r2SCAN predicts that orthorhombic strontium silver silicide (Sr3Ag4Si4) in Immm has a 11 component of the elastic stiffness tensor in Voigt notation of 122 GPa, a 12 component of the elastic stiffness tensor in Voigt notation of 31.3 GPa, a 13 component of the elastic stiffness tensor in Voigt notation of 51.7 GPa, a 22 component of the elastic stiffness tensor in Voigt notation of 91.2 GPa, a 23 component of the elastic stiffness tensor in Voigt notation of 46.2 GPa and a 33 component of the elastic stiffness tensor in Voigt notation of 112 GPa.

HSE06 gives LiTi2IO6 in R3 a theoretical VBM–CBM gap of 1.5 eV.